Simulation summary

Calculations on B2 PdAl with r2SCAN meta-GGA yield an E_hull of 35 meV per atom, a cohesive energy per atom of 4.74 eV/atom, a DOS at the Fermi level of 0.30 per eV per atom, a bare electronic specific heat coefficient γ of 1.40 mJ/(mol K²) and a D_calc of 7.80 g/cc. Experimentally, it has a density of 7.812 g/cm³ (cubic, phase stable above 1128 K, X-ray).